monoclinic Al₂B (No. 10) was studied in r2SCAN meta-GGA, where its magnetic moment per formula unit equals 0.00 μB.
Within r2SCAN meta-GGA, Ca2SbF4 (P-3m1) is found to have a net magnetic moment per f.u. of 0.00 Bohr magnetons.
orthorhombic CaMg₅Pd₂ (No. 38) was studied in r2SCAN meta-GGA, where its net magnetic moment per f.u. equals 0.00 Bohr magnetons.
Within GGA-PBEsol, rhombohedral ScCrFeCoO₆ (No. 146) (remark: another spin order may be lower) is found to have a total spin moment of 8.0 μB/formula unit.
Mo5WCo2 (P-4m2) was studied in GGA-PBEsol (remark: another spin order may be lower), where its net moment per formula unit equals 2.59 μB.
tetragonal BaHgPF (No. 129) was studied in r2SCAN meta-GGA, where its total spin moment equals 0.00 μB/formula unit.
monoclinic Cu₂NiF₆ (No. 14) was studied in r²SCANh, where its magnetic moment equals 0.00 μB/formula unit.
Within r2SCAN meta-GGA, cubic IrCoCuAl (No. 216) (remark: another spin order may be lower) is found to have a net moment per formula unit of 1.45 μB.